Calculations on La2AgGaTe5 (Cmc21) with r²SCAN+rVV10 yield a formation energy relative to the convex hull of 45 meV atom⁻¹, an atomization energy per atom of 4.16 eV/atom, a theoretical density of 6.65 g/cm^3 and a formation energy per atom including spin-orbit coupling of -1.135 eV/atom.

Calculations on monoclinic zirconium(IV) sulfide (ZrS₂) (P2₁/m) with r2SCAN yield a formation energy relative to the convex hull of 27 meV atom⁻¹, an atomization energy per atom of 5.63 eV/atom and a theoretical density of 4.19 g/cm^3. Experimentally, ZrS2 (P-3m1) has a cohesive energy of 5.98 eV per atom (heats of formation). Experimentally, ZrS2 (hexagonal, P-3m1) has a density of 3.87 g/cm³.

With r2SCAN, we obtain for monoclinic Na₅Hf₂F₁₃ (C2/m) a formation energy relative to the convex hull of 0.0 meV atom⁻¹, an atomization energy per atom of 5.08 eV/atom, a theoretical density of 4.55 g/cm^3 and a formation energy per atom including spin-orbit coupling of -3.604 eV/atom.

With r2SCAN, we obtain for monoclinic EuB₂S₄ (P2₁/c) a formation energy relative to the convex hull of 0.0 meV atom⁻¹, an atomization energy per atom of 4.84 eV/atom and a theoretical density of 3.86 g/cm^3.

With r²SCAN+rVV10, we obtain for orthorhombic BaSbO₂I (Cmcm) a formation energy relative to the convex hull of 0.0 meV atom⁻¹, an atomization energy per atom of 4.54 eV/atom, a theoretical density of 5.75 g/cm^3 and a formation energy per atom including spin-orbit coupling of -2.095 eV/atom.

Calculations on cubic NaLiMgGe (F4̄3m) with r2SCAN yield a formation energy relative to the convex hull of 51 meV atom⁻¹, an atomization energy per atom of 2.32 eV/atom and a theoretical density of 2.85 g/cm^3.

Calculations on monoclinic gallium(II) sulfide (GaS) (C2/m) with r²SCAN+rVV10 yield a formation energy relative to the convex hull of 36 meV atom⁻¹, an atomization energy per atom of 3.79 eV/atom and a theoretical density of 3.88 g/cm^3. In the lab, GaS (hexagonal (lamellar), P63/mmc) shows a density of 3.86 g/cm³.

With r²SCAN+rVV10, we obtain for AgGaTeSe (I212121) a formation energy relative to the convex hull of 15 meV atom⁻¹, an atomization energy per atom of 3.25 eV/atom, a theoretical density of 5.86 g/cm^3 and a formation energy per atom including spin-orbit coupling of -0.390 eV/atom.

With r2SCAN, we obtain for orthorhombic bismuth(III) oxide (Bi₂O₃) (Fdd2) a formation energy relative to the convex hull of 151 meV atom⁻¹, an atomization energy per atom of 3.75 eV/atom, a theoretical density of 8.74 g/cm^3 and a formation energy per atom including spin-orbit coupling of -0.954 eV/atom. When Bi2O3 (P21/c) is measured, the cohesive energy is 3.61 eV per atom (heats of formation). When Bi2O3 (bismite, P21/c) is measured, the density is 9200 kg/m³ (298 K). When Bi2O3 (monoclinic, P21/c) is measured, the formation enthalpy is -574 kJ/mol (298 K).

Calculations on monoclinic BaSr₂F₈ (Cm) with r2SCAN yield a formation energy relative to the convex hull of 71 meV atom⁻¹, an atomization energy per atom of 4.54 eV/atom and a theoretical density of 4.39 g/cm^3.

Calculations on orthorhombic TlPbI₂Br (Cmcm) with r²SCAN+rVV10 yield a formation energy relative to the convex hull of 3 meV atom⁻¹, an atomization energy per atom of 2.80 eV/atom, a theoretical density of 6.45 g/cm^3 and a formation energy per atom including spin-orbit coupling of -0.744 eV/atom.

With r²SCAN+rVV10, we obtain for orthorhombic RaPuS₃ (Pnma) a formation energy relative to the convex hull of 0.0 meV atom⁻¹, an atomization energy per atom of 5.00 eV/atom, a theoretical density of 6.65 g/cm^3 and a formation energy per atom including spin-orbit coupling of -2.102 eV/atom.

Calculations on LaWN3 (R3m) with r2SCAN yield a formation energy relative to the convex hull of 17 meV atom⁻¹, an atomization energy per atom of 6.46 eV/atom, a theoretical density of 9.29 g/cm^3 and a formation energy per atom including spin-orbit coupling of -1.192 eV/atom.

Calculations on orthorhombic cobalt phosphosulfide (CoPS) (Pca2₁) with r2SCAN yield a formation energy relative to the convex hull of 0.0 meV atom⁻¹, an atomization energy per atom of 4.30 eV/atom and a theoretical density of 5.13 g/cm^3. When CoPS (pyrite-type derivative, tetragonal) is measured, the density is 5.08 g/cm³ (298 K, X-ray density).

With r2SCAN, we obtain for tetragonal Zn(BH₄)₂ (I4₁22) a formation energy relative to the convex hull of 6 meV atom⁻¹, an atomization energy per atom of 3.02 eV/atom and a theoretical density of 1.10 g/cm^3.

With r²SCAN+U+rVV10, we obtain for orthorhombic BaMnO₂At (Cmcm) a formation energy relative to the convex hull of 6 meV atom⁻¹, a theoretical density of 5.90 g/cm^3 and a formation energy per atom including spin-orbit coupling of -2.183 eV/atom.

With r²SCAN+U, we obtain for monoclinic Sr₂YbMoO₆ (P2₁/c) a formation energy relative to the convex hull of 0.0 meV atom⁻¹ and a theoretical density of 6.56 g/cm^3.

Calculations on rhombohedral KIrS₂ (R3̄m) with r2SCAN yield a formation energy relative to the convex hull of 0.0 meV atom⁻¹, an atomization energy per atom of 4.35 eV/atom, a theoretical density of 6.14 g/cm^3 and a formation energy per atom including spin-orbit coupling of -0.878 eV/atom.

Calculations on monoclinic Rb₂TiSi₆O₁₅ (Cc) with r2SCAN yield a formation energy relative to the convex hull of 0.0 meV atom⁻¹, an atomization energy per atom of 6.19 eV/atom and a theoretical density of 3.04 g/cm^3.

Calculations on Cs2AuHCl6 (I4/mmm) with r²SCAN+rVV10 yield a formation energy relative to the convex hull of 0.0 meV atom⁻¹, an atomization energy per atom of 2.92 eV/atom, a theoretical density of 4.09 g/cm^3 and a formation energy per atom including spin-orbit coupling of -1.365 eV/atom.

With r²SCAN+rVV10, we obtain for TlMgSbS3 (P21/m) a formation energy relative to the convex hull of 98 meV atom⁻¹, an atomization energy per atom of 3.45 eV/atom, a theoretical density of 4.66 g/cm^3 and a formation energy per atom including spin-orbit coupling of -0.719 eV/atom.

With r²SCAN+rVV10, we obtain for tetragonal Tl₅Se₂Cl (P4/ncc) a formation energy relative to the convex hull of 0.0 meV atom⁻¹, an atomization energy per atom of 2.94 eV/atom, a theoretical density of 8.61 g/cm^3 and a formation energy per atom including spin-orbit coupling of -0.560 eV/atom. In the lab, Tl5Se2Cl (phase not stated) shows a formation enthalpy of -421.6 kJ/mol (298 K, EMF).

Calculations on monoclinic Na₂CoCl₂F₂ (C2/m) with r²SCAN+U yield a formation energy relative to the convex hull of 21 meV atom⁻¹ and a theoretical density of 2.95 g/cm^3.

Calculations on orthorhombic Li₂AgRuF₈ (Cmmm) with r2SCAN yield a formation energy relative to the convex hull of 43 meV atom⁻¹, an atomization energy per atom of 3.86 eV/atom and a theoretical density of 4.28 g/cm^3.

Calculations on trigonal ordered K₀.₅Na₀.₅ZnP (P3̄m1) with r2SCAN yield a formation energy relative to the convex hull of 0.0 meV atom⁻¹, an atomization energy per atom of 2.51 eV/atom and a theoretical density of 3.21 g/cm^3.

With r²SCAN+rVV10, we obtain for rhombohedral Rb₃Dy₃HfSe₈ (R3̄m) (remark: 4f levels left out) a formation energy relative to the convex hull of 6 meV atom⁻¹, a theoretical density of 5.56 g/cm^3 and a formation energy per atom including spin-orbit coupling of -1.929 eV/atom.

Calculations on orthorhombic BaSrGe (Pnma) with r2SCAN yield a formation energy relative to the convex hull of 0.0 meV atom⁻¹, an atomization energy per atom of 3.23 eV/atom and a theoretical density of 4.51 g/cm^3.

Calculations on trigonal Ta₃TeI₇ (P3m1) with r²SCAN+rVV10 yield a formation energy relative to the convex hull of 0.0 meV atom⁻¹, an atomization energy per atom of 3.98 eV/atom, a theoretical density of 7.35 g/cm^3 and a formation energy per atom including spin-orbit coupling of -0.537 eV/atom.

With r2SCAN, we obtain for monoclinic TlV₅S₈ (Cm) a formation energy relative to the convex hull of 0.0 meV atom⁻¹, an atomization energy per atom of 4.67 eV/atom, a theoretical density of 4.63 g/cm^3 and a formation energy per atom including spin-orbit coupling of -1.153 eV/atom. Measurements on TlV5S8 (C2) find a density of 4.9 g/cm³ (measured density).

With r2SCAN, we obtain for rhombohedral K₄Y₃ScO₈ (R3̄m) a formation energy relative to the convex hull of 17 meV atom⁻¹, an atomization energy per atom of 5.66 eV/atom and a theoretical density of 4.01 g/cm^3.

Calculations on tetragonal ordered Rb₀.₇₅K₀.₂₅O₂ (I4̄2m) with r2SCAN yield a formation energy relative to the convex hull of 50 meV atom⁻¹, an atomization energy per atom of 3.04 eV/atom and a theoretical density of 2.84 g/cm^3.

With r2SCAN, we obtain for monoclinic ordered Ba₀.₆Sr₀.₄ (P2₁/m) a formation energy relative to the convex hull of 29 meV atom⁻¹, an atomization energy per atom of 1.93 eV/atom and a theoretical density of 3.08 g/cm^3.